Computed values

DFT-r2SCAN predicts that LiClO4·H2O (C2/c, no. 15) has a conventional cell volume (Z = 8) of 723.6 Å³.

MACE-MPA-0 (machine-learned potential) gives CaPd2Sn (C2/m, no. 12) a conventional cell volume of 173.0 Å³ and a number of formula units Z of 2.

DFT-r2SCAN gives HfMo3V2N6 (P3m1, no. 156) a conventional cell volume (Z = 1) of 118.0 Å³.

DFT-r2SCAN predicts that Tl2InTaS5 (P-1, no. 2) has a conventional cell volume of 976.7 Å³, a number of formula units Z of 4 and a volume per atom of 27.13 Å³.

DFT-PBEsol gives HgAl2Po4 (I-4, no. 82) a conventional cell volume (14 atoms) of 481.6 Å³.

MACE-MPA-0 (machine-learned potential) predicts that PbMg5SeTe5 (P3m1, no. 156) has a conventional cell volume (Z = 1) of 424.0 Å³ and a volume per atom of 35.34 Å³.

r²SCAN+rVV10 predicts that Cs4ThNp3Se8 (R-3m, no. 166) has a conventional cell volume (hexagonal axes, Z = 3) of 1618 Å³.

DFT-PBEsol predicts that KGeO (I4/mmm, no. 139) has a conventional cell volume (Z = 4) of 264.3 Å³.

DFT-r2SCAN predicts that SrSc2IrO6 (P21/c) has a conventional cell volume (Z = 8) of 988.8 Å³ and a volume per atom of 12.36 Å³.

SevenNet-0 (machine-learned potential) predicts that HfZrGa2 (C2, no. 5) has a conventional cell volume of 614.0 Å³ and a number of formula units Z of 8.

PET-OMAD-S (machine-learned potential) predicts that ScYN2 (P2/m, no. 10) has a conventional cell volume of 152.9 Å³, a number of atoms in the cell of 12 and a volume per atom of 12.74 Å³.

DFT-PBEsol gives LaS (Immm, no. 71) a conventional cell volume (4 atoms) of 97.71 Å³ and a volume per atom of 24.43 Å³.

r²SCAN+rVV10 predicts that HfGeF8 (C2/c, no. 15) has a conventional cell volume of 467.6 Å³ and a number of atoms in the cell of 40.

rVV10 gives 2H-WSe2 (P6_3/mmc, no. 194) a conventional cell volume of 129.1 Å³, a number of formula units Z of 2 and a volume per atom of 21.52 Å³.

DFT-r2SCAN gives Sr3LaWN5 (P-1, no. 2) a conventional cell volume (Z = 4) of 724.0 Å³ and a volume per atom of 18.10 Å³.

PET-OMAD-S (machine-learned potential) predicts that Ge3Si2C (P3m1, no. 156) has a conventional cell volume (Z = 1) of 107.6 Å³.

r²SCAN+rVV10 gives Ca5Ag4Mg5F24 (P2_1/c, no. 14) a conventional cell volume of 933.3 Å³ and a number of atoms in the cell of 76.

DFT-r2SCAN gives NaBa2N (P-3m1, no. 164) a conventional cell volume (Z = 2) of 292.2 Å³ and a volume per atom of 36.52 Å³.

PET-OMAD-S (machine-learned potential) predicts that Y3Sc2In3N8 (Cm, no. 8) has a conventional cell volume (Z = 2) of 411.4 Å³ and a volume per atom of 12.86 Å³.

DFT-PBEsol gives KBi2 (I4_1/amd, no. 141) a conventional cell volume of 419.8 Å³ and a number of atoms in the cell of 12.

r²SCAN+U gives YCo(BO3)2 (C2, no. 5) a conventional cell volume (Z = 4) of 423.2 Å³ and a volume per atom of 10.58 Å³.

DFT-r2SCAN gives HfZr3Si5Se (Cmcm, no. 63) a conventional cell volume of 701.2 Å³ and a number of formula units Z of 4.

r²SCAN+rVV10 gives NiAs-type ScTe a conventional cell volume of 101.3 Å³ and a number of atoms in the cell of 4.

r²SCAN+U predicts that Mg2ZrV2O6 (Pnma, no. 62) has a conventional cell volume (Z = 4) of 474.3 Å³ and a volume per atom of 10.78 Å³.

DFT (LDA) predicts that simple cubic Sn has a conventional cell volume (1 atom) of 27.52 Å³ and a volume per atom of 27.52 Å³.

r²SCAN+rVV10 predicts that ThRu3B2 (P6/mmm, no. 191) has a conventional cell volume of 80.40 Å³ and a number of formula units Z of 1.

r²SCAN+rVV10 gives Ba2Sr2Bi2O (I4/mmm, no. 139) a conventional cell volume (Z = 2) of 471.5 Å³.

r²SCAN+rVV10 gives NaNpPo2 (R-3m) a conventional cell volume (hexagonal axes) of 419.4 Å³ and a number of atoms in the cell of 12.

DFT-r2SCAN gives Y2Ni2O7 (Fd-3m, no. 227) a conventional cell volume of 943.4 Å³ and a number of atoms in the cell of 88.

DFT-r2SCAN gives Ca4AuGa (P4/mmm) a conventional cell volume (Z = 1) of 179.6 Å³.

DFT-r2SCAN predicts that LaAu2Ge2 (I4/mmm) has a conventional cell volume (10 atoms) of 209.4 Å³.

PET-OMat-S (machine-learned potential) predicts that Fe4CoNi2 (R-3m, no. 166) has a conventional cell volume (hexagonal axes) of 240.2 Å³, a number of atoms in the cell of 21 and a volume per atom of 11.44 Å³.